compound  symmetry  case  functional  phonon frequency below which 50% of the heat is carried [cm⁻¹]  phonon frequency below which 90% of the heat is carried [cm⁻¹]
ordered ZnTe$_{0.25}$Se$_{0.5}$S$_{0.25}$  I$\bar{4}$2m  T/K = 600  r2SCAN meta-GGA  39  84
monazite-type CaSO$_4$  -  T/K = 300  r2SCAN meta-GGA  71  215
InSbS$_4$  P2/m  T/K = 600  r2SCAN+rVV10  52  122
In2Se5  I4/m  at 600 K  r2SCAN+rVV10  32  80